First-principles data

* intermetallic CrFe3Ni6 (space group P2_1/m): r2SCAN chromium site moment 2.42 μB
* AgMnPuO6 (silver manganese plutonium oxide) (space group P-31c): r2SCAN silver site moment -0.05 μB, manganese site moment 2.40 μB, plutonium site moment 1.40 μB, oxygen site moment -0.06 μB
* LaCoRhAs2 (lanthanum cobalt rhodium arsenide) (space group P4/nmm): r2SCAN cobalt site moment 1.19 μB
* VOTe (space group Pmmn): r2SCAN+rVV10 vanadium site moment 1.37 μB, oxygen site moment -0.04 μB, tellurium site moment -0.19 μB
* Ba2YZrO6 (barium yttrium zirconium oxide) (space group Fm-3m): r2SCAN oxygen site moment 0.17 μB
* intermetallic Ni2Cu (space group P-3m1): r2SCAN nickel site moment 0.70 μB
* Y3ScC2 (yttrium scandium carbide) (space group C2/m): r2SCAN+rVV10 scandium site moment 0.05 μB
* Ba2MnReO6 (space group Fm-3m): r2SCAN manganese site moment 4.11 μB, rhenium site moment -0.37 μB